Computed values

We ran PBEsol on SrIrAs in P63/mmc and found that its min. optical phonon freq. at Γ (imag. as negative) is 51.44 cm⁻¹.

When Dy4B4O11F2 in C2/c is calculated with r2SCAN, the electron eff. mass (3° off the (100) normal) is 1.6 mₑ, the electron effective mass along [010] is 2.2 mₑ and the me* at 3° from c is 9.7 mₑ.

We ran r2SCAN on Fe3Ni12Zn in P4/mmm and found that its modulus of elasticity in shear is 102 GPa and its Young's modulus is 263 GPa.

We ran r2SCAN on Ba2In5AlGa2 in P-4m2 and found that its N(E) within ~0.4 eV of EF is 0.273 states/eV per atom and its alloy formation enthalpy from the P-4m2 parent compounds Ba2In5Al3 and Ba2In5Ga3 is -1.851 meV/atom.

When (C6H8N2)(C6I2F4) in P-1 is calculated with r2SCAN+rVV10, the absolute value of eQV_zz/h at the iodine nucleus is 2159 MHz and the frequency of the uppermost I NQR line is 647 MHz.

When ThNF in R-3m is calculated with r2SCAN, the static εr is 18.7.

When CuInZrSe3 in Cmcm is calculated with r2SCAN with spin–orbit coupling (remark: The undoped crystal's own electrons and holes change the coefficient by 10 μV/K or more up to 10¹⁹ per cm³ at 600 K and up to 10²⁰ at 900 K, and the second set's often at heavier doping and lower temperature too. Those values hang on the gap, and on giving electrons and holes the same relaxation time. r2SCAN usually makes a gap too narrow. HSE06 gives these bands a gap of 0.78 eV), the conductivity-to-relaxation-time ratio (undoped, a direction, 300 K) is 0.00062 ×10¹⁸ per Ω m s, the conductivity-to-relaxation-time ratio (undoped, a direction, 600 K) is 0.19 ×10¹⁸ per Ω m s, the conductivity-to-relaxation-time ratio (undoped, a direction, 900 K) is 1.6 ×10¹⁸ per Ω m s, the σb/τ (undoped, 300 K) is 0.00030 ×10¹⁸ per Ω m s, the σb/τ (undoped, 600 K) is 0.058 ×10¹⁸ per Ω m s and the σb/τ (undoped, 900 K) is 0.40 ×10¹⁸ per Ω m s.

We ran r2SCAN on BeNbOsGa in F-43m and found that its CBM effective mass is 0.58 mₑ.